Simulation summary

Compound  Symmetry  Case  Method  Remark  Magnetic moment [μB/atom]  observed
C6H6N2O8U  Pc  -  r2SCAN+rVV10  -  0.0  -
Ba2Ag2CoO2Se2  I4/mmm  -  r²SCAN  doubtful: it relaxed to a cell whose proportions differ from the given one's by over 8%  0.3  -
TiTaSb  I4/mmm  -  r²SCAN  -  0.0  -
ZrFeRh4Zn2  P4/mmm  -  r²SCAN  -  0.5  -
iridium monosilicide  P213  -  r²SCAN  -  0.0  -
Na2TlGaPo4  I-4  -  HSE06+D3  -  0.0  -
K2TiTe3  Cmc21  -  r2SCANh  -  0.0  -
Y5Si4  P21/c  -  r²SCAN  -  0.1  -
Cu2NiSiO5  C2/m  -  r²SCAN  -  0.0  -
ZrB4  P4/mbm  -  r²SCAN  -  0.0  -
Sc4AsS2  Cmcm  -  r²SCAN  -  0.0  -
CoNiB  Fmmm  -  r²SCAN  -  0.0  -
C14H6Ag2N2O10U  P-1  -  r2SCAN+rVV10  -  0.0  -
Co2Ni3Pt3Al4  Pm  periodic 1/1 multilayer  GGA-PBEsol  -  0.2  -
L12 NbCo3  Pm-3m  -  r²SCAN  -  0.4  NbCo3 (C15, Fd-3m): saturation moment per atom = 0.128 μB
CaIrO3-type NaCoF3  -  -  r2SCAN+U  -  0.0  -
Y3Ni8Cu  R3m  -  r²SCAN  -  0.1  -
Ni14RhZn  Amm2  -  r²SCAN  -  0.6  -
Co5Al  P4/mmm  -  r²SCAN  -  1.4  -
alpha-europium molybdate  -  -  r²SCAN  the magnetic order is undecided  0.7  -
MnFe8Pt3Pd4  P4mm  -  GGA-PBEsol  -  1.8  -
GdNi7O12  Im-3  -  r2SCAN+U  -  0.7  -
YPdPt4Al2  I4/mmm  -  r²SCAN  -  0.0  -
Ti3Ge  Pm-3n  -  r²SCAN  -  0.4  -
AlSi7P2  P-3m1  -  rev-vdW-DF2  -  0.0  -
CuZnSb  F-43m  -  r²SCAN  -  0.0  -
ZrMnFeSi2  I-4m2  -  r²SCAN  -  1.0  -
MoCo7  P-6m2  -  HSE  -  1.5  -